Calculated properties

r2SCAN predicts that CaY2O4 (Pnma) has a cell volume V of 386.4 Å³ and a number of atoms in the cell of 28.
SevenNet-0 (machine-learned potential) gives AuScSe2 (P3m1) (remark: doubtful: it relaxed to a cell whose proportions differ from the given one's by over 8%) a cell volume V (4 atoms) of 112.1 Å³ and a volume per atom of 28.02 Å³.
r2SCAN gives Zr4TaAl3 (I4/mcm) a cell volume V (32 atoms) of 636.8 Å³.
PET-MAD-S 1.6 (machine-learned potential) predicts that In5N3P2 (R3m) has a cell volume V (hexagonal axes, 30 atoms) of 576.4 Å³.
PBEsol gives CaRh3SnGe (P-6m2) a cell volume V (6 atoms) of 108.8 Å³.
r2SCAN predicts that CuPO4 (P21/c) has a cell volume V of 269.3 Å³ and a number of formula units Z of 4.
r2SCAN predicts that Zn$_{3}$Cs$_{2}$Te$_{4}$ (Ibam) has a cell volume V of 1266 Å³ and a number of formula units Z of 4.
r²SCAN+U+rVV10 predicts that MnCaKBr$_{5}$ (C2/c) has a cell volume V (Z = 4) of 1082 Å³.
PET-OMat-S (machine-learned potential) gives CuPt$_{2}$Co$_{4}$ (R$\bar{3}$m) a cell volume V (hexagonal axes) of 267.0 Å³, a number of atoms in the cell of 21 and a volume per atom of 12.71 Å³.
r²SCAN+rVV10 gives MoNbTe$_{3}$I (C2/m) a cell volume V of 663.1 Å³ and a number of formula units Z of 4.
PBEsol predicts that cubic CaRbF$_{3}$ has a cell volume V of 87.35 Å³, a number of atoms in the cell of 5 and a volume per atom of 17.47 Å³.
MACE-MPA-0 (machine-learned potential) predicts that Ir$_{6}$Ge$_{2}$Si (P$\bar{6}$) has a cell volume V (9 atoms) of 132.0 Å³.
r²SCAN+rVV10 gives ordered BCl$_{1.5}$I$_{1.5}$ (P$\bar{6}$) a cell volume V (8 atoms) of 273.8 Å³ and a volume per atom of 34.22 Å³.
r²SCAN+D3(BJ) predicts that C6H12CuN2O8 (P-1) has a cell volume V (Z = 1) of 252.9 Å³.
vdW-DF3-opt2 predicts that LiMgBN2 (I-4m2) has a cell volume V of 126.5 Å³ and a number of atoms in the cell of 10.
MACE-MPA-0 (machine-learned potential) gives CaC6 (Pm-3m) a cell volume V (Z = 1) of 50.74 Å³.
r2SCAN predicts that MgScTi2CN3 (P4/mmm, tetragonal) has a cell volume V of 81.52 Å³, a number of atoms in the cell of 8 and a volume per atom of 10.19 Å³.
PBEsol gives SnSi$_{9}$ (I$\bar{4}$) a cell volume V of 424.3 Å³, a number of formula units Z of 2 and a volume per atom of 21.21 Å³.
r2SCAN predicts that YLuSi$_{2}$O$_{7}$ (C2/c) has a cell volume V of 564.3 Å³ and a number of formula units Z of 4.
PET-OMAD-S (machine-learned potential) predicts that TlSe (I4/mcm) has a cell volume V (Z = 8) of 439.9 Å³.
MACE-MPA-0 (machine-learned potential) predicts that SiO$_{2}$ (Cm) has a cell volume V of 1392 Å³ and a number of atoms in the cell of 72.
LDA gives NiHfSi (F$\bar{4}$3m) a cell volume V of 183.0 Å³ and a number of formula units Z of 4.
MACE-MPA-0 (machine-learned potential) gives Al$_{2}$MgGeO$_{6}$ (C2/c) a cell volume V (40 atoms) of 465.3 Å³.
PBEsol predicts that In3GaPSb3 (R3m) has a cell volume V (hexagonal axes) of 736.9 Å³ and a number of formula units Z of 3.
r2SCAN gives Ta$_{3}$NiS$_{6}$ (Cm) a cell volume V (60 atoms) of 1045 Å³ and a volume per atom of 17.42 Å³.
PBEsol predicts that Ti2MoTc (Fm-3m) has a cell volume V (Z = 4) of 237.1 Å³.
MACE-MPA-0+D3(BJ) (machine-learned potential) predicts that hexagonal AlYO$_{3}$ (P6$_{3}$/mmc) has a cell volume V (10 atoms) of 118.5 Å³ and a volume per atom of 11.85 Å³.
r2SCAN predicts that Sn$_{3}$P$_{2}$ (Pn$\bar{3}$m) has a cell volume V of 282.3 Å³ and a number of formula units Z of 2.
SevenNet-0+D3(BJ) (machine-learned potential) gives La2O2Se (P-3m1) a cell volume V of 101.7 Å³ and a number of atoms in the cell of 5.
LDA gives SrGeF$_{6}$ (R$\bar{3}$) (remark: doubtful: it relaxed to a cell whose proportions differ from the given one's by over 8%) a cell volume V (hexagonal axes, Z = 3) of 306.3 Å³.
r²SCAN+rVV10 gives ThSrI$_{6}$ (C2/c) a cell volume V of 1512 Å³, a number of formula units Z of 4 and a volume per atom of 47.25 Å³.
PET-OMAD-S (machine-learned potential) gives V2O5 (I4/mmm) a cell volume V (14 atoms) of 213.0 Å³ and a volume per atom of 15.22 Å³.